Calculated properties

r2SCAN+rVV10 predicts that a-Nb2O5-Ta2O5-TiO2 (14 mol% Ta2O5 and 13.1 mol% TiO2, balance Nb2O5) (remark: a learned potential made the glass) has a lattice vibrational entropy at room temperature of 2.35 k_B per atom and a ZPE of 71.7 meV atom⁻¹. r²SCAN gives Pd5AgBi2 in I4/mmm a hull distance of 79 meV atom⁻¹, a cohesive energy of the solid of 3.64 eV per atom, a DOS at EF of 0.38 per eV per atom, a bare linear specific-heat coefficient γb of 7.20 mJ/(mol K²), a density of 12.15 g cm⁻³ and an E_form (SOC) of -0.099 eV per atom. r2SCAN+U gives RbPu2F8 in C2/m a hull distance of 0.0 meV atom⁻¹, a DOS at EF of 0.75 per eV per atom, a bare linear specific-heat coefficient γb of 19.6 mJ/(mol K²), a density of 6.99 g cm⁻³ and a Fermi-level density of states g(EF) in the presence of SOC of 0.76 per eV per atom. r²SCAN predicts that CaIr3P2 in C2/m has a hull distance of 46 meV atom⁻¹, a cohesive energy of the solid of 5.85 eV per atom, a DOS at EF of 0.30 per eV per atom, a bare linear specific-heat coefficient γb of 4.26 mJ/(mol K²), a density of 11.99 g cm⁻³ and an E_form (SOC) of -0.787 eV per atom.